At the r2SCAN+U level, V15Ti9O56 (space group R3, No. 146) (remark: the magnetic order is undecided) shows a largest atom-resolved magnetic moment of 0.19 μB, a μ_0M_s of 0.01 T and a FM stabilisation energy against the most favourable competing order of 0.0 meV per magnetic atom.
According to r2SCAN+U+rVV10, Al2Cu7O10 (space group P-1, No. 2) has a largest atom-resolved magnetic moment of 0.67 μB and a FM stabilisation energy against the most favourable competing order of -46 meV per magnetic atom.